Computed values

Crystal; Symmetry; Method; Result
Al9Rh3Ca2; C2/c, no. 15; DFT-r2SCAN; "unit cell volume 945.3 Å³; number of formula units Z 4"
NbP; I41md, no. 109; SevenNet-0 (machine-learned potential); "unit cell volume 129.6 Å³; number of formula units Z 4"
ZnNi2Tb2; Immm, no. 71; DFT-r2SCAN; "unit cell volume 181.5 Å³; number of formula units Z 2; volume per atom 18.15 Å³"
In3S4; Fd-3m; DFT-PBEsol; "conventional cell volume 1330 Å³; number of atoms in the cell 56; volume per atom 23.75 Å³"